Computed values

Formula; Symmetry; Method; Absorption threshold for vertical transitions at α = 1 μm⁻¹ [eV]; Computed onset–gap separation (E_onset − E_gap) [eV]; Absorption threshold for vertical transitions at α = 10 μm⁻¹ [eV]; Direct contribution to the absorption coefficient at 589 nm [per μm]; Theoretical maximum power conversion efficiency of a 0.5 μm thick solar cell from direct absorption [%]
EuAl2O(BO3)2; R32; r2SCAN shifted to the HSE06 gap; 4.50; 1.67; 4.66; 0.00; 1.2
LiPbYCl₆; P3̄1c; r2SCAN shifted to the HSE06 gap+SOC; 4.26; 0.08; 4.49; 0.00; 0.0
BaFe2O(BO3)2; R32; r2SCAN+U shifted to the HSE06 gap; 4.63; 0.03; 4.70; 0.00; 0.0
KY(NH₂)₄; C2/c; r2SCAN shifted to the HSE06 gap; 4.36; 0.11; 5.67; 0.00; 0.0
Na₂CdBr₄; Cmmm; r2SCAN+rVV10 shifted to the HSE06 gap; 4.60; 0.22; 5.24; 0.00; 0.0
ZnCoP2O7; C2; r2SCAN+U shifted to the HSE06 gap; 5.00; 0.04; 7.02; 0.00; 0.0
RbGa3P6O20; C2221; r2SCAN shifted to the HSE06 gap; 7.67; 0.82; 8.52; 0.00; 0.0
TlSrI₃; Cmcm; r2SCAN+rVV10 shifted to the HSE06 gap; 4.35; 0.21; 4.77; 0.00; 0.0
PbVBr₄; C2/m; r2SCAN+U+rVV10 shifted to the HSE06 gap; 3.36; 0.38; 4.66; 0.00; 2.3
KBa₂AcO₄; P2/m; r2SCAN shifted to the HSE06 gap; 3.59; 0.43; 4.87; 0.00; 1.1
Na₅P₃O₁₀·6H₂O; P1̄; r2SCAN+rVV10 shifted to the HSE06 gap; 7.40; 0.96; 8.63; 0.00; 0.0
Ca₂CoNpO₆; P2₁/c; r2SCAN+U shifted to the HSE06 gap; 3.48; 0.39; 3.58; 0.00; 1.4
RbPbTaS₄; P2₁/m; r2SCAN shifted to the HSE06 gap+SOC; 3.13; 0.07; 3.32; 0.00; 3.1
Fr₂Np₂O₇; C2/m; r2SCAN shifted to the HSE06 gap; 3.47; 0.33; 4.11; 0.00; 1.1
C₈H₉NO₄S; P1̄; r2SCAN+rVV10 shifted to the HSE06 gap; 3.91; 0.14; 3.99; 0.00; 0.1
CsAgTeF₆; P1; r2SCAN shifted to the HSE06 gap; 5.23; 0.11; 6.36; 0.00; 0.0
La2ZnPtO6; R-3; r2SCAN shifted to the HSE06 gap; 3.93; 0.47; 4.18; 0.00; 0.2
high-pressure rhombohedral chlorate of potash; -; r2SCAN shifted to the HSE06 gap; 6.75; 0.00; 7.03; 0.00; 0.0
PbInGaF₆; P312; r2SCAN shifted to the HSE06 gap+SOC; 4.10; 0.19; 4.13; 0.00; 0.0
RbTlAl2Cl8; R-3; r2SCAN+rVV10 shifted to the HSE06 gap; 5.98; 0.05; 6.47; 0.00; 0.0
Mg₂SeBr₂; R3̄m; r2SCAN+rVV10 shifted to the HSE06 gap; 4.32; 0.30; 4.88; 0.00; 0.0
K₂NaPuBr₆; P2₁/c; r2SCAN+rVV10 shifted to the HSE06 gap; 5.44; 1.94; 5.54; 0.00; 0.1
ZnAl₂Se₂S₂; C2; r2SCAN shifted to the HSE06 gap; 3.81; 0.31; 4.52; 0.00; 0.4
C11H18BNO5; P21; r2SCAN+rVV10 shifted to the HSE06 gap; 5.09; 0.09; 5.27; 0.00; 0.0